Formula, Symmetry, System, Method, Remark, Result, lab value
Ba3As2O8(01-12) on a Co3O4(110) substrate, -, -, r²SCAN+rVV10, -, W_sep 1.28 J m⁻²; shortest film–substrate distance 1.97 Å; interface dipole barrier -1.96 eV, -
CaMnP2, Pnma, -, DFT (r2SCAN), -, magnitude of the Mn quadrupole coupling constant 20.6 MHz; highest NQR transition frequency for Mn 6.16 MHz, -
ScGaO3, P63cm, at 600 K, DFT (r2SCAN), -, phonon frequency below which 50% of the heat is carried for a grain size of 100 nm 97 cm-1; phonon frequency below which 90% of the heat is carried for a grain size of 100 nm 250 cm-1, -
Ca2LuRuO6, C2/m, -, DFT (r2SCAN), -, atomic volume 12.6 A^3/atom, -
CsYbBr3, Pm-3m, -, r²SCAN+rVV10, -, VB1–VB2 splitting 0.00 eV, -
HfZrTiS6, P3m1, +1.5% uniaxial strain along [11-20], PET-OMat-S+D3(BJ) (machine-learned potential), -, strain-induced change in total energy 1.782 meV per atom; σ_uniaxial (tensile > 0) 1.846 GPa, -
Au5Cu, P-62m, -, hybrid DFT (HSE06), -, density of electronic states g(E) within roughly 0.2 eV on either side of the Fermi level 0.251 states/eV per atom, -
Sr4Pd6Cu2SnSb7, Cm, middle pair, PET-OMat-S (machine-learned potential), "doubtful: the cells may differ in a second way, such as a distortion that only some of them made, so their differences needn't come from the stated change", binding energy E_b of the defect pair (negative for attraction) -0.374 eV, -
Ag7SbTe6, R3, -, r²SCAN+rVV10, -, Fermi-level DOS projected onto Ag 4d orbitals (per eV per Ag atom) 0.16; Fermi-level DOS projected onto Sb 5s orbitals (per eV per Sb atom) 0.21; Fermi-level DOS projected onto Sb 5p orbitals (per eV per Sb atom) 0.14; Fermi-level DOS projected onto Te 5s orbitals (per eV per Te atom) 0.010; Fermi-level DOS projected onto Te 5p orbitals (per eV per Te atom) 0.90, -
La2RhB10, Pbam, -, DFT (r2SCAN), -, C_abs/V of a small sphere in water (400–700 nm) 14 μm²/μm³; C_abs/V of a small sphere in water (700–1350 nm) 6.2 μm²/μm³, -
RaSiAs2, I-42d, -, r²SCAN+rVV10, -, V_zz(Ra) 5.84 ×10²¹ V/m²; η of the EFG at Ra 0.00; V_zz(Si) 2.08 ×10²¹ V/m²; η of the EFG at Si 0.00; V_zz(As) 15.5 ×10²¹ V/m²; η of the EFG at As 0.75, -
BaAmO3, C2/c, -, r²SCAN shifted to the HSE06 gap, -, refractive index at 589 nm for light polarized almost perpendicular to the bc plane 2.16; refractive index for 589 nm light polarised parallel to the b-axis 2.76; refractive index at 589 nm at 3° to the c axis 2.91, -
RbSr2CoO4, Cmcm, -, hybrid DFT (HSE06), -, calculated E_g^dir 3.11 eV, -
Ni(111) on an Ir(111) substrate, -, -, r²SCAN+rVV10, -, W_sep 4.78 J m⁻²; shortest film–substrate distance 2.41 Å; contact potential across the interface -0.45 eV, -
Ca3Ni6PdPt2, R-3m, -, r²SCAN + SOC, -, magnetocrystalline anisotropy energy per unit volume 0.98 MJ/m³; E_MCA 0.19 meV per magnetic atom; spin magnetization 0.19 T, -
Pb2CdSeO6, Fm-3m, -, vdW-DF-cx, doubtful: the cell is unstable against strain in DFT, c11 213.4 GPa; c12 74.53 GPa; c44 -55.53 GPa, -
Y3BiO7(110), Cmcm, -, DFT (r2SCAN), may be polar, surface energy per unit area 1.11 J m⁻², -
non-crystalline In0.13Te0.87, -, -, r²SCAN with HSE06's shift, -, n (λ = 1550 nm) 4.685, -
Cs2K2Mg4SbAs3, I4mm, -1.5% biaxial strain in the (001) plane, DFT (PBEsol), without LO-TO splitting, highest Γ-point phonon frequency 315 cm-1, -
Al2SSe2, Cm, -, DFT (PBEsol), -, v_t (polycrystal) 2.407 km/s; Debye characteristic temperature from elastic data 277.9 K, -
AgSbTe2, Pnma, -, DFT (r2SCAN), -, formation enthalpy -0.09 eV atom⁻¹, "AgSbTe2 (Fm-3m): formation enthalpy -44.5 kJ/mol (298 K, EMF)"
Rb4K2Fe2O5, C2/m, -, r²SCAN+U, -, phonon free energy F_ph(50 K) 35 meV per atom; phonon free energy F_ph(100 K) 30 meV per atom; phonon free energy F_ph(200 K) 8 meV per atom; phonon free energy F_ph(298 K) -25 meV per atom; phonon free energy F_ph(600 K) -165 meV per atom; phonon free energy F_ph(1000 K) -411 meV per atom, -
Cs2AuGaH6, Cm, -, hybrid DFT (HSE06), doubtful: it relaxed to a cell whose proportions differ from the given one's by over 8%, formation enthalpy -0.23 eV atom⁻¹, -
Y2CuP2O, C2/m, at 300 K, DFT (r2SCAN), -, lattice thermal conductivity (k_L) 3.3 W m-1 K-1; phonon thermal conductivity of the isotopically pure crystal 3.3 W m-1 K-1; phonon thermal conductivity κ_ph in grains of size 100 nm 2.2 W m-1 K-1; lattice thermal diffusivity (D_lat) 1.6 mm²/s; volumetric heat capacity at constant volume 2.11 MJ/(m³ K); heat-capacity-weighted mean anharmonic linewidth relative to frequency (%) 2.4, -
Ge2Sb2Te5(0001) on a LaOF(101) substrate, -, -, r²SCAN+rVV10, -, W_sep 0.377 J m⁻²; shortest film–substrate distance 3.43 Å; interface dipole barrier 0.112 eV, -
AlB2-type ScB2, P6/mmm, -, DFT (PBEsol), -, density of electronic states g(E) within roughly 0.4 eV on either side of the Fermi level 0.297 states/eV per atom, -
HfZrO4, Pc, "gallium substitutional on hafnium, an ordered alloy", DFT (r2SCAN), some electrons of Ga_Hf(-3) may be the host's own; the host may rearrange around Ga_Hf(-3), transition level ε(−/3−) measured from the VBM 4.52 eV, -
non-crystalline Si0.61Ga0.39O1.805, -, -, r²SCAN+rVV10, a learned potential made the glass; the cells have voids, "Cahill-Pohl minimum thermal conductivity at room temperature 0.92 W m-1 K-1; κ_min (Cahill-Pohl, high-T limit) 1.0 W m-1 K-1; longitudinal speed of sound 5.04 km/s; transverse elastic wave velocity 2.95 km/s", -
Ba3Ge4P6, P21/m, -, DFT (r2SCAN), -, ε_∞ (r2SCAN) 9.40, -
Sr5(PO4)3F, P63/m, electrons, r²SCAN + SOC, -, maximum PF/τ at room temperature 2.9 ×10¹⁰ W/(m K² s); maximum PF/τ at 600 K 7.9 ×10¹⁰ W/(m K² s); maximum PF/τ at 900 K 14 ×10¹⁰ W/(m K² s), -
C3H14N2O11S2U, P-1, -, r²SCAN+rVV10, -, mean N Bader volume 12.7 Å3; mean H Bader volume 3.8 Å3; mean U Bader volume 14.4 Å3; mean C Bader volume 8.0 Å3; mean O Bader volume 15.6 Å3; mean S Bader volume 3.5 Å3, -
Ba2Ca(BO3)2, C2/m, Ba vacancy, r²SCAN with HSE06 band edges, further charges may be stable, "ZPL energy for electron capture by the -1 charge state 4.22 eV; E_rel (e⁻ capture at q = -1) 1.09 eV; mean phonon energy ħω for electron capture at q = -1 81 meV; lower bound to the Huang-Rhys S factor for electron capture at a centre in charge state -1 13.5; classical NMP barrier (e⁻ capture, initial charge state -1) 2.24 eV; luminescence band maximum for radiative capture of an electron by the defect with charge -1 3.12 eV", -